Computed values

r2SCAN run on Co9Ge4B2 (space group I-42m) finished: mean ε2 of the transitions between bands from 800 to 2500 nm = 33.7, mean absorption of a small sphere in water from 700 to 1350 nm = 4.776 μm² per μm³, mean absorption of a small sphere in water from 400 to 700 nm = 15.9 μm² per μm³